{"compound": "2H-SiC", "space_group": "P63mc", "method": "PET-OMat-S (machine-learned potential)", "mean lattice thermal conductivity at 300 K [W/(m K)]": 400.0, "lattice thermal conductivity across the c axis at 300 K [W/(m K)]": 424.2, "lattice thermal conductivity along the c axis at 300 K [W/(m K)]": 351.5, "mean lattice thermal conductivity at 300 K with a single isotope of each element [W/(m K)]": 449.1, "observed": "SiC (4H, P63mc): thermal conductivity = 345 W/(m K) (single crystal, along c, 300 K, semi-insulating); SiC (6H, P63mc): thermal conductivity = 4.9 W/(cm K) (in the basal plane, 298 K); SiC (phase not stated): thermal conductivity = 5 W/(cm K), or 500 W/(m K) (approximate)"}